Computed values

SrMgCu2Ge2 (P-3m1) by r2SCAN meta-GGA => absorption of a small sphere in water (400 to 700 nm) 16 μm²/μm³, absorption of a small sphere in water (700 to 1350 nm) 10 μm²/μm³
Sr3ZnPdO6 (R-3c), Zn vacancy by HSE06 hybrid DFT => transition level above valence band (+2/+1) 0.25 eV, transition level below conduction band (+2/+1) 3.57 eV, transition level above valence band (-1/-2) 1.01 eV, transition level below conduction band (-1/-2) 2.82 eV
YMg2In3(110) slab (Pmmm) by DFT (PBEsol) => work function 3.77 eV
V2Sn3S10 (C2/m), lattice parameters set to V2Sn3Se10 values by PBEsol+DMFT => largest lasting moment of a d shell in the paramagnet 0.534 μB, largest instantaneous moment of a d shell 1.815 μB
Y3Au4Al2 (Amm2) by r2SCAN meta-GGA => reflectance (450 nm) 53 %, reflectance (550 nm) 53 %, reflectance (633 nm) 55 %, reflectance (650 nm) 55 %
Gd2O2Se (P-3m1) by r2SCAN meta-GGA => shear modulus 62.7 GPa, Young's modulus 159 GPa, Poisson ratio 0.27, density 7.83 g/cm³, hydrostatic bulk modulus 113 GPa, universal anisotropy index 0.10
La2Mg3Ni2Zn (Cm) by r2SCAN meta-GGA => field gradient Vzz (Zn) 1.93 ×10²¹ V/m², field gradient's asymmetry (Zn) 0.74, quadrupole coupling size (Zn) 5.70 MHz, highest NQR line (Zn) 1.57 MHz
W2SeS3 (Pm), neutral tungsten vacancy, 1b position, fractional coordinates (0.49, 0.5, 1.0), tungsten-rich conditions by r²SCAN+rVV10 => unrelaxed formation energy 6.65 eV, change of net moment 0.0 μB
Ca2PdAlO6 (P21/c) by r2SCAN meta-GGA => electrons per atom (filled shells, Pd 4d) 7.7, band centre from the Fermi level (filled shells, Pd 4d) -4.30 eV, electrons per atom (filled shells, Al 3p) 0.6, band centre from the Fermi level (filled shells, Al 3p) -4.09 eV, electrons per atom (filled shells, O 2p) 5.1, band centre from the Fermi level (filled shells, O 2p) -2.29 eV
LaPt2CuGa2 (Cmmm) by r2SCAN meta-GGA => electrons per atom (filled shells, La 5d) 2.1, band centre from the Fermi level (filled shells, La 5d) -2.94 eV, electrons per atom (filled shells, La 4f) 0.2, band centre from the Fermi level (filled shells, La 4f) -2.36 eV, electrons per atom (filled shells, Pt 5d) 8.9, band centre from the Fermi level (filled shells, Pt 5d) -3.77 eV
GaAlCr2O6 (R3), temp. 300 K by r²SCAN+U => lattice thermal conductivity 19 W/(m K), isotopically pure lattice thermal conductivity 19 W/(m K), lattice thermal conductivity in 100 nm grains 9.5 W/(m K), lattice thermal diffusivity 6.1 mm²/s, isochoric heat capacity 3.06 MJ/(m³ K), heat capacity weighted anharmonic linewidth percent of frequency 0.91
Na4OsN3 (Cc) by r2SCAN meta-GGA => mean Bader charge (Na) 0.84 e, mean Bader charge (Os) 0.98 e, mean Bader charge (N) -1.45 e
Fm-3m LaSe(100)/R3m InGaZnO4(11-20) interface by r²SCAN+rVV10 (remark: this method failed a lab check: work of separation) => work of separation 1.73 J/m²
Sc12Ni6Au (Im-3) by r2SCAN meta-GGA => states at Fermi level with spin-orbit coupling 0.92 per eV per atom
CuN4S4Cl2 (Pnma) by r²SCAN+rVV10 => Curie Weiss temperature 3.1 K
Cu2CrSe4 (I-42m) by HSE06 hybrid DFT => electronic permittivity 8.92, refractive index 2.99, birefringence 0.306, reflectance below the gap 0.248, electronic polarisability 26.4 Å³ per formula unit